First-principles data

HSE06 + SOC predicts that holes in caesium uranate (I4/mmm) has a highest power factor over relaxation time (with a coefficient of at least 100 microvolt per K, 300 K) of 7.9 ×10¹⁰ W/(m K² s).